Calculated properties

Calculations on Lu2CI2 [P-3m1, #164] with r2SCAN+rVV10 yield a net moment per formula unit of 0.00 μB.
Calculations on Os2TaIn [Fm-3m, #225] with r2SCAN+rVV10 yield a net moment per formula unit of 0.00 μB.
Calculations on AuInO2 [R-3m, #166] with vdW-DF-cx yield a net moment per formula unit of 0.00 μB.
Calculations on AuFeO3 [Cm, #8] with PBE+U yield a net moment per formula unit of 0.07 μB.
Calculations on cubic perovskite sodium magnesium fluoride with r2SCAN0 yield a net moment per formula unit of 0.00 μB.
With DFT-r2SCAN, we obtain for Na2ThTeO6 [P42] a net moment per formula unit of 0.00 μB.
With DFT-r2SCAN, we obtain for CoNiBeSi [P4/nmm, #129] a net moment per formula unit of 0.73 μB.
With PW91, we obtain for VTi2ZrN4 [P2/m] (remark: another spin order may be lower) a net moment per formula unit of 0.76 μB.
Calculations on La4Cu2O4Se3 [Amm2] with r2SCAN+rVV10 yield a net moment per formula unit of 0.00 μB.
Calculations on LiMn2O4 [Imma] with DFT-r2SCAN (remark: other calculations of this phase find no net moment) yield a net moment per formula unit of 7.0 μB.
Calculations on MnZn3 [Pm-3m] with WC (remark: not the ground state) yield a net moment per formula unit of 2.28 μB.
Calculations on Mn5W [C2/m] with AM05 (remark: another spin order may be lower) yield a net moment per formula unit of 4.97 μB.
Calculations on HfFePt2 [I4/mmm, #139] with DFT-r2SCAN yield a net moment per formula unit of 2.8 μB.
With DFT-r2SCAN, we obtain for Lu2AlSi2 [Immm] a net moment per formula unit of 0.00 μB.
Calculations on RbBrClF [P2_1/m, #11] with r2SCAN+rVV10 yield a net moment per formula unit of 0.00 μB.
Calculations on ZnHfO3 [P6_3mc, #186] with DFT-r2SCAN yield a net moment per formula unit of 0.00 μB.
Calculations on Zn3NiSn4P16O48 [P1, #1] with DFT-r2SCAN (remark: the magnetic order is undecided) yield a net moment per formula unit of 2.00 μB.
Calculations on copper metavanadate [P-1, #2] with PBEsol+U yield a net moment per formula unit of 1.00 μB.
With DFT-r2SCAN, we obtain for Mg3In3Ge2 [P6_3/mcm, #193] a net moment per formula unit of 0.00 μB.
With DFT-r2SCAN, we obtain for Ra3Am2O7 [I4/mmm] a net moment per formula unit of 0.00 μB.
With r2SCAN+rVV10, we obtain for Hf3C2Te [P63/mmc] a net moment per formula unit of 0.00 μB.
With r2SCAN+U, we obtain for Cs8Co5O14 [P321] (remark: the magnetic order is undecided) a net moment per formula unit of 5.00 μB.
Calculations on La2Mn13Fe4B2 [C2/m] with DFT-PBE (remark: another spin order may be lower) yield a net moment per formula unit of 5.84 μB.
Calculations on Na2LiMnH6 [P-3m1, #164] with WC (remark: another spin order may be lower) yield a net moment per formula unit of 2.0 μB.